Y<sub>3</sub>PdCu<sub>2</sub> [Cmmm] by r²SCAN -> field gradient Vzz (Pd) -1.75 ×10²¹ V/m², field gradient's asymmetry (Pd) 0.99, quadrupole coupling size (Pd) 27.9 MHz, highest NQR line (Pd) 7.41 MHz, field gradient Vzz (Cu) -0.53 ×10²¹ V/m², field gradient's asymmetry (Cu) 0.51
Ba<sub>6</sub>Pd<sub>2</sub>PtAu [R3] by r²SCAN -> states at the Fermi level 0.65 per eV per atom
trisodium orthoborate [P2<sub>1</sub>/c], holes by HSE06 + spin-orbit coupling (remark: The holes are so heavy that they may hop rather than move in bands, which the calculation assumes) -> Seebeck coefficient at 900 K (doping 1e+18 per cm³) 857 μV/K, Seebeck coefficient at 900 K (doping 1e+19 per cm³) 658 μV/K, Seebeck coefficient at 900 K (doping 1e+20 per cm³) 460 μV/K, Seebeck coefficient at 900 K (doping 1e+21 per cm³) 260 μV/K
C8H8DyNO9 [P-1] by r²SCAN+rVV10 shifted to the HSE06 gap -> refractive index at 589 nm (at 15° from a) 1.53, refractive index at 589 nm (at 53° from b) 1.84, refractive index at 589 nm (at 33° from c) 1.87
YZn<sub>3</sub>Ru<sub>2</sub> [Cmmm] by r²SCAN -> density of states within about 0.2 eV of the Fermi level 0.646 states/eV per atom
SrPtO<sub>3</sub> [Imma], -2% biaxial strain parallel to (100) by HSE -> lowest optical phonon at the zone centre (negative if imaginary) 64.95 cm⁻¹
Na<sub>2</sub>CdCl<sub>4</sub> [Pbam] by r²SCAN -> mean Bader charge (Na) 0.89 e, mean Bader charge (Cd) 1.23 e, mean Bader charge (Cl) -0.75 e
Ba<sub>2</sub>AgIn<sub>2</sub> [C2/m] by r²SCAN -> absorption of a small sphere in water (400 to 700 nm) 24 μm²/μm³, absorption of a small sphere in water (700 to 1350 nm) 7.7 μm²/μm³
Ta<sub>5</sub>Ru<sub>3</sub> [Im-3m] by r²SCAN -> volume 16.1 Å³ per atom
K<sub>3</sub>Cr<sub>2</sub>HfSe<sub>6</sub> [C2/m] by r²SCAN+rVV10 -> states at the Fermi level per eV per atom of its element (Cr 3d) 1.48, states at the Fermi level per eV per atom of its element (Hf 5d) 0.42, states at the Fermi level per eV per atom of its element (Se 4p) 0.31
rutile SnO2 [P42/mnm], Ga on Sn's site next to N on O's site by HSE -> binding energy (positive if they attract) (Fermi level at the conduction band's bottom) -0.26 eV, binding energy (positive if they attract) (between neutral defects) 0.58 eV
CrMn6B2 [Immm] by r²SCAN -> net magnetic moment 1.76 μB per atom
Cu<sub>2</sub>HgSiSe<sub>4</sub> [I-42m], (001) biaxial strain, ε<sub>∥</sub> = -4.5%, ε<sub>⊥</sub> = 0 by HSE -> lowest optical phonon at the zone centre (negative if imaginary) 25.94 cm⁻¹
Ba<sub>3</sub>Sr<sub>3</sub>NbO<sub>8</sub> [R-3m] by r²SCAN (remark: without LO-TO splitting) -> highest zone-center phonon frequency 607 cm⁻¹
ordered Mo<sub>0.5</sub>W<sub>0.5</sub>Cr<sub>2</sub> [F-43m], superlattice, 1/1 stacking by GGA-PBEsol -> density of states within about 0.4 eV of the Fermi level 1.332 states/eV per atom
CuAgAlFeS4 [P2], 2 + 2 superlattice by GGA-PBEsol (remark: not the ground state) -> formation energy -0.49 eV per atom